{"formula": "ordered Mg0.5Cd0.5S", "sg": "Pmn21", "xc": "r²SCAN", "stiffness coefficient c44 [GPa]": 27.9, "stiffness coefficient c55 [GPa]": 8.7, "stiffness coefficient c66 [GPa]": 11.6}
{"formula": "IrCr2BiO8", "sg": "Cmmm", "xc": "r2SCAN+U", "stiffness coefficient c44 [GPa]": 119, "stiffness coefficient c55 [GPa]": 104, "stiffness coefficient c66 [GPa]": 35.6}
{"formula": "MgKP", "sg": "P4/nmm", "xc": "r²SCAN", "stiffness coefficient c11 [GPa]": 81.7, "stiffness coefficient c12 [GPa]": 8.8, "stiffness coefficient c13 [GPa]": 18.8, "stiffness coefficient c33 [GPa]": 48.7, "stiffness coefficient c44 [GPa]": 15.0, "stiffness coefficient c66 [GPa]": 33.8}
{"formula": "Ca5MoN5", "sg": "Pbcm", "xc": "r²SCAN", "stiffness coefficient c11 [GPa]": 166, "stiffness coefficient c12 [GPa]": 43.5, "stiffness coefficient c13 [GPa]": 56.3, "stiffness coefficient c22 [GPa]": 201, "stiffness coefficient c23 [GPa]": 45.0, "stiffness coefficient c33 [GPa]": 166}
{"formula": "RhMnSe2", "sg": "Pmm2", "xc": "r2SCAN+rVV10", "stiffness coefficient c44 [GPa]": 13.0, "stiffness coefficient c55 [GPa]": 14.3, "stiffness coefficient c66 [GPa]": 45.7}
{"formula": "Sr4SnTe5", "sg": "I4/mmm", "xc": "r2SCAN+rVV10", "stiffness coefficient c11 [GPa]": 68.9, "stiffness coefficient c12 [GPa]": 36.2, "stiffness coefficient c13 [GPa]": 9.9, "stiffness coefficient c33 [GPa]": 93.1, "stiffness coefficient c44 [GPa]": 14.3, "stiffness coefficient c66 [GPa]": 43.0}
{"formula": "Cr5RbTe8", "sg": "C2/m", "xc": "r2SCAN+rVV10", "stiffness coefficient c44 [GPa]": 24.5, "stiffness coefficient c55 [GPa]": 22.2, "stiffness coefficient c66 [GPa]": 22.4, "stiffness coefficient c15 [GPa]": 3.5, "stiffness coefficient c25 [GPa]": 4.2, "stiffness coefficient c35 [GPa]": 6.8}
{"formula": "AlZnPd6", "sg": "P4/mmm", "xc": "r²SCAN", "stiffness coefficient c11 [GPa]": 200, "stiffness coefficient c12 [GPa]": 164, "stiffness coefficient c13 [GPa]": 163, "stiffness coefficient c33 [GPa]": 201, "stiffness coefficient c44 [GPa]": 72.2, "stiffness coefficient c66 [GPa]": 72.8}
{"formula": "Hf2ON2", "sg": "P1", "xc": "r²SCAN", "stiffness coefficient c24 [GPa]": -1.3, "stiffness coefficient c25 [GPa]": -1.9, "stiffness coefficient c26 [GPa]": -6.6, "stiffness coefficient c34 [GPa]": -0.6, "stiffness coefficient c35 [GPa]": -0.6, "stiffness coefficient c36 [GPa]": 6.8}
{"formula": "GaIr3", "sg": "I4/mmm", "xc": "r²SCAN", "stiffness coefficient c11 [GPa]": 421, "stiffness coefficient c12 [GPa]": 257, "stiffness coefficient c13 [GPa]": 227, "stiffness coefficient c33 [GPa]": 471, "stiffness coefficient c44 [GPa]": 162, "stiffness coefficient c66 [GPa]": 156}
{"formula": "gallium selenide", "sg": "C2/m", "xc": "r2SCAN+rVV10", "stiffness coefficient c11 [GPa]": 35.6, "stiffness coefficient c12 [GPa]": 21.0, "stiffness coefficient c13 [GPa]": 15.9, "stiffness coefficient c22 [GPa]": 102, "stiffness coefficient c23 [GPa]": 12.6, "stiffness coefficient c33 [GPa]": 76.2}
{"formula": "Sn2PtSr", "sg": "Cmcm", "xc": "r²SCAN", "stiffness coefficient c11 [GPa]": 94.3, "stiffness coefficient c12 [GPa]": 49.9, "stiffness coefficient c13 [GPa]": 32.9, "stiffness coefficient c22 [GPa]": 123, "stiffness coefficient c23 [GPa]": 68.9, "stiffness coefficient c33 [GPa]": 116}